First-principles data

| Crystal | Symmetry | System | Theory | Remark | Result | lab value |
|---|---|---|---|---|---|---|
| PdPtZnIn | #216 | - | r2SCAN meta-GGA | - | average Bader charge of Pd -0.43 e; average Bader charge of Pt -0.98 e; average Bader charge of Zn 0.56 e; average Bader charge of In 0.85 e | - |
| CsAlSi | #194 | - | HSE06 hybrid DFT | - | calculated E_g^dir 0.569 eV | - |
| Ga2Al3N5 | I4/mmm | at 2 GPa | r2SCAN meta-GGA | doubtful: the result may have an error that comes from the set-up or the analysis | lowest zone-centre optic mode frequency (negative when imaginary) 133.0 cm^-1 | - |
| InGa3O6 | #2 | electron transport | HSE06+SOC | - | thermoelectric power (TEP) at room temperature with doping of 1e+18 per cubic centimetre -321 uV/K; thermoelectric power (TEP) at room temperature with doping of 1e+19 per cubic centimetre -141 uV/K; thermoelectric power (TEP) at room temperature with doping of 1e+20 per cubic centimetre -38 uV/K | - |
| BeHg3TeS3 | #160 | - | GW (G0W0@r2SCAN) | - | calculated E_g^dir 1.274 eV | - |
| NaNpBr5 | #15 | - | r2SCAN+rVV10 | - | electron DOS mass m_de 11 m_e; effective density of states in the conduction band at room temperature 9.7e+20 per cm³; energy separation to the next conduction band of the same spin 0.03 eV; m_h 10 m_e; m_h* (DOS) 6.2 m_e; effective density of states in the valence band at room temperature 3.9e+20 per cm³ | - |
| Ag3ZrSe4 | #7 | - | HSE06 hybrid DFT | - | DOS near E_F (about ±0.4 eV) 0.302 states/eV per atom | - |
| HfTa2W3 | #38 | - | r2SCAN meta-GGA | - | DOS near E_F (about ±0.2 eV) 0.834 states/eV per atom; Drude plasma energy ħω_p averaged over directions 6.367 eV; orientation-averaged ρλ product 7.285 10⁻¹⁶ Ω m² | - |
| Li2UZrO6 | #146 | - | r2SCAN meta-GGA | - | d_NN(Li–O) 1.98 angstrom; d_NN(U–O) 2.07 angstrom; d_NN(Zr–O) 2.08 angstrom | - |
| CdZn4Te5 | #156 | - | r2SCAN+rVV10 | - | max. phonon frequency 205 cm^-1; highest LO phonon frequency at Γ 205 cm^-1; centroid of the phonon DOS 122 cm^-1; equivalent Debye temperature for the first phonon frequency moment 234 K; largest phonon band gap 8 cm^-1; E_ZPE 22.6 meV per atom | Cd0.2Zn0.8Te (alloy, F-43m): zone-centre LO phonon 154 cm⁻¹ (single crystal, 293 K, gap mode of Cd, not main mode, IR reflectivity) |
| Hf3Te | #221 | - | r2SCAN+SOC | - | formation energy from the elements -0.15 eV atom⁻¹ | - |
| PuBrCl2 | #9 | - | r2SCAN+rVV10 shifted to the HSE06 gap | - | RI (long-wavelength limit) 1.80; optical dielectric constant 3.23; 589 nm refractive index 1.84; birefringence Δn at long wavelengths 0.084; birefringence at 589 nm 0.100; Abbe value 25 | - |
| K2NiCl2F2 | #12 | - | r2SCAN+U | - | distance to the convex hull 57 meV per atom; volumetric mass density 2.88 g/cm3 | - |
| V4InGaC2 | P-6m2 | - | HSE06 hybrid DFT | - | DOS near E_F (about ±0.2 eV) 0.455 states/eV per atom | - |
| Ir2CuNi | #119 | - | HSE06 hybrid DFT | - | lowest zone-centre optic mode frequency (negative when imaginary) 136.9 cm^-1 | - |
| trigonal Te | P3121 | - | HSE06 hybrid DFT | - | calculated band gap 0.60 eV | band gap 0.34 eV (300 K) |
| Ni2Pd2SnSi | #99 | - | r2SCAN meta-GGA | - | n(Sn 5p) per atom summed over filled states 2.8; centre of gravity of the occupied Sn 5p states with respect to the Fermi energy -4.34 eV; n(Si 3p) per atom summed over filled states 2.9; centre of gravity of the occupied Si 3p states with respect to the Fermi energy -4.97 eV | - |
| C14H14CdN4O4 | #45 | - | r2SCAN+rVV10 | - | EFG tensor eigenvalue V_zz for Cd -8.34 ×10²¹ V/m²; η_Q(Cd) 0.73 | - |
| LaIrGeN | P4/nmm | (100) surface, 12.1 Å film | r2SCAN+SOC | - | DOS near E_F (about ±0.2 eV) 0.278 states/eV per atom | - |
| trivanadium heptoxide | #59 | - | r2SCAN+U+rVV10 | - | formation energy from the elements -2.29 eV atom⁻¹ | V3O7 (C2/c): formation enthalpy -2.4127 eV/atom (298 K) |
| Ca2GeSiN4 | #82 | vanadium replacing Ge | r2SCAN with HSE06 band edges | - | ZPL energy for hole capture by the 0 charge state 2.84 eV; relaxation energy for hole capture in charge state 0 1.02 eV; average phonon energy for hole capture in charge state 0 68 meV; ΔE_b (classical, nonradiative hole capture, q = 0) 0.80 eV; luminescence band maximum for radiative capture of a hole by the defect with charge 0 1.81 eV; emission FWHM at room temperature for hole capture in charge state 0 0.67 eV | - |
| CuMnInSe3 | #8 | at T = 300 K | r2SCAN+rVV10 | - | frequency at 50% cumulative lattice thermal conductivity 28 cm^-1; frequency at 90% cumulative lattice thermal conductivity 64 cm^-1 | - |
| SrCF | C2/m | - | vdW-DF3-opt1 | - | electron effective mass 0.89 m_e | - |
| K2Ca3Si3O10 | #15 | - | r2SCAN meta-GGA | - | mean K on-site force constant 63 N/m; mean Ca on-site force constant 125 N/m; mean Si on-site force constant 744 N/m; mean O on-site force constant 286 N/m | - |
| Ag2InBS4 | #82 | In vacancy | HSE06 hybrid DFT | further charges may be stable | (-/+) level relative to the valence band maximum 0.97 eV; (-/+) level's depth below the conduction band minimum 1.18 eV; (3-/-) level relative to the valence band maximum 1.22 eV; (3-/-) level's depth below the conduction band minimum 0.93 eV | - |
| BaCeN2 | P63/mmc | - | r2SCAN meta-GGA | - | electron DOS mass m_de 1.5 m_e; effective density of states in the conduction band at room temperature 4.4e+19 per cm³; energy separation to the next conduction band 0.29 eV; m_h 0.96 m_e; m_h* (DOS) 1.5 m_e; effective density of states in the valence band at room temperature 4.4e+19 per cm³ | - |
| Ba3NiO4 | #167 | uniaxial strain ∥ [0001]: +2%, transverse dimensions constant | r2SCAN meta-GGA | - | total magnetic moment per atom 0.25 μB per atom | - |
| CSiGe2 | #25 | - | HISS | - | calculated band gap 0.00 eV | - |
| HfFeIr4Zn2 | P4/mmm | - | r2SCAN meta-GGA | - | D(E_F) with spin-orbit interaction 0.20 per eV per atom; cohesive energy per atom with spin-orbit coupling (SOC) 5.40 eV atom⁻¹ | - |
| Ga2Al2N3As | P3m1 | +3% biaxial strain in the (0001) plane | r2SCAN meta-GGA | - | (0001) out-of-plane strain -2.103 % | - |
| CoPtF6 | #163 | - | HSE06 hybrid DFT | - | calculated band gap 3.39 eV | - |
| BaLuO6I | #149 | - | r2SCAN meta-GGA | - | lowest zone-centre optic mode frequency (negative when imaginary) 68.23 cm^-1 | - |